Calculated properties

Crystal; Symmetry; Functional; E_f [eV atom⁻¹]
potassium tantalum selenide K4Ta2Se9; P2_1/c; r²SCAN; -1.07
Nb-Pd-Ga compound NbPdGa; P-6m2; RPA@r²SCAN; -0.48
Cs2TiI2Br4; I4/mmm; r²SCAN+rVV10; -1.61
La4MnZn; C2/m; r²SCAN; -0.06